First-principles data

## TiPd6Cu (P4/mmm)
DFT (r2SCAN) results
permittivity at 633 nm (ε1): -2.6
permittivity at 633 nm (ε2): 43

## KY3ThCoNi2C9 (Pc)
DFT (r2SCAN) results
density: 5.62 g/cm³
energy above competing phases: 125 meV/atom
cohesive energy: 6.23 eV/atom
states at Fermi level: 0.24 per eV per atom

## Ba2P2Se6 (P21/c)
r2SCAN+rVV10 results
nearest neighbours (P–Se): 2.18 Å
nearest neighbours (Ba–Se): 3.35 Å

## Cu2HgSnSeS3 (Cm), N incorporated on the Se sublattice
r2SCAN with HSE06 band edges results
transition level above valence band (0/-1): 0.05 eV
transition level below conduction band (0/-1): 0.57 eV

## Y2Pd5Cu5 (Pmmm)
DFT (r2SCAN) results
density: 8.86 g/cm³
energy above competing phases: 38 meV/atom
cohesive energy: 4.52 eV/atom
states at Fermi level: 0.27 per eV per atom

## CoAl2Si (P63/mmc)
hybrid DFT (HSE06) results
remark: doubtful: the cell is unstable against strain in DFT
elastic constant C11: 190.1 GPa
elastic constant C12: 239.0 GPa
elastic constant C13: 72.02 GPa
elastic constant C33: 256.0 GPa
elastic constant C44: 70.82 GPa

## M'-type DyTaO4(010) slab, terminated by 2 O over Dy, from the bulk band edges
hybrid DFT (HSE06) results
remark: 4f levels left out
surface ionization energy: 8.68 eV

## La3PSe2 (Immm)
r2SCAN+rVV10 results
interband ε2 (3 eV): 4.0
interband ε2 (5 eV): 7.0